DFT results

At the GGA-PBEsol level, ScRe2 in P63/mmc shows a unit cell volume of 202.4 Å³ and a number of atoms in the cell of 12.
According to MACE-MPA-0 (machine-learned potential), orthorhombic Fe₃CoNi₃ in Imm2 has a unit cell volume (Z = 2) of 160.0 Å³.
According to r2SCAN meta-GGA, monoclinic Mg₂V₃O₈ in C2/m has a unit cell volume of 267.5 Å³ and a number of formula units Z of 2.
At the rev-vdW-DF2 level, La4Se3 in R-3m shows a unit cell volume (hexagonal axes) of 643.3 Å³ and a number of formula units Z of 3.
At the GGA-PBEsol level, CaCu5-type YCo₅ shows a unit cell volume (6 atoms) of 78.63 Å³ and a volume per atom of 13.11 Å³.
At the r2SCAN meta-GGA level, rhombohedral CsVF₆ in R-3 shows a unit cell volume (hexagonal axes, 24 atoms) of 408.7 Å³.
According to r2SCAN meta-GGA, MgZrIr2 in P4/mmm has a unit cell volume of 64.96 Å³ and a number of atoms in the cell of 4.
At the BEEF-vdW level, tetragonal ordered Hg₀.₆Zn₀.₄Te in I-4m2 shows a unit cell volume of 698.1 Å³ and a number of atoms in the cell of 20.
At the PET-OMAD-S+D3(BJ) (machine-learned potential) level, trigonal W₂Mo₂S₃Se₅ in P3m1 shows a unit cell volume of 214.0 Å³, a number of formula units Z of 1 and a volume per atom of 17.83 Å³.
At the HSE12s level, BaPtSn3 in I4mm shows a unit cell volume of 268.5 Å³ and a number of atoms in the cell of 10.
According to TM, cubic Mn₃Pt in Pm-3n (remark: doubtful) has a unit cell volume (8 atoms) of 102.8 Å³.
At the r2SCAN meta-GGA level, monoclinic Y₅O₇ in C2/m shows a unit cell volume of 327.6 Å³ and a number of formula units Z of 2.
According to PET-OMat-S (machine-learned potential), tetragonal LiGa₂Ge in P4/mmm has a unit cell volume of 69.03 Å³, a number of formula units Z of 1 and a volume per atom of 17.26 Å³.
At the r2SCAN meta-GGA level, trigonal Ta₅Al₂C₄N₄ in P-3m1 shows a unit cell volume of 163.2 Å³, a number of atoms in the cell of 15 and a volume per atom of 10.88 Å³.
At the GGA-PBE level, gamma-Ge3N4 in Fd-3m shows a unit cell volume (Z = 8) of 574.5 Å³.
At the r2SCAN meta-GGA level, ScAsO3 in R3m shows a unit cell volume (hexagonal axes) of 218.0 Å³, a number of atoms in the cell of 15 and a volume per atom of 14.53 Å³.
At the DFT-LDA level, monoclinic SnReS₄ in P2/m shows a unit cell volume of 112.4 Å³ and a number of atoms in the cell of 6.
At the PET-MAD-S 1.6 (machine-learned potential) level, hexagonal IrGa₂ in P-62m shows a unit cell volume of 132.2 Å³ and a number of atoms in the cell of 9.
At the PET-MAD-S 1.6+D3(BJ) (machine-learned potential) level, trigonal Pd₃V₂S₈ in P-3m1 (remark: doubtful: it relaxed to a cell whose proportions differ from the given one's by over 8%) shows a unit cell volume (Z = 1) of 279.8 Å³.
According to rev-vdW-DF2, trigonal GeSe₂ in P-3m1 has a unit cell volume (3 atoms) of 68.84 Å³.
At the PBE+D3(BJ) level, rock-salt RbBr shows a unit cell volume (Z = 4) of 326.8 Å³.
At the HSE06 hybrid DFT level, tetragonal Nb₅Ge₃ shows a unit cell volume of 526.4 Å³ and a number of formula units Z of 4.
According to r2SCAN meta-GGA, defect chalcopyrite CdGa₂S₄ has a unit cell volume of 319.8 Å³ and a number of atoms in the cell of 14.
According to GGA-PBE, cubic CoNi₃Cu₈ in Pm-3m has a unit cell volume of 166.8 Å³ and a number of atoms in the cell of 12.
According to r2SCAN meta-GGA, orthorhombic CaZn₁₀In in Pmmm has a unit cell volume (12 atoms) of 203.9 Å³.
According to r2SCAN meta-GGA, Nb2Ni3Al in P63/mmc has a unit cell volume (12 atoms) of 160.2 Å³ and a volume per atom of 13.35 Å³.
According to GGA-PBEsol, trigonal AlBP₂ in P3m1 has a unit cell volume (Z = 1) of 63.13 Å³.
At the HSE06 hybrid DFT level, monoclinic InGaAl₂P₃Sb in Cm shows a unit cell volume of 377.8 Å³ and a number of formula units Z of 2.
At the GGA-PBEsol level, Zn4Sn2Te3Se3 in C2/m shows a unit cell volume (24 atoms) of 611.9 Å³.
At the B1WC level, CsCuF6 in R-3 shows a unit cell volume (hexagonal axes, Z = 3) of 411.1 Å³.
At the r2SCAN meta-GGA level, cubic Y₃Al in Pm-3m shows a unit cell volume (4 atoms) of 109.5 Å³.
According to PW91, orthorhombic SrSnS₂ in Pmm2 has a unit cell volume (Z = 1) of 107.1 Å³ and a volume per atom of 26.77 Å³.